Simulation summary

a hydrogen-like model (on r2SCAN+rVV10's band mass) run on Cd2MgSe4Zn (I-4, No. 82), Mg-site In (InMg) (remark: a hydrogen-like estimate) finished: donor level below the CBM = 0.03 eV, distance of the deepest charge transition level from the closer band edge = 0.03 eV
AM05 run on CeRu4P12 (Im-3) finished: formation enthalpy = -0.77 eV/atom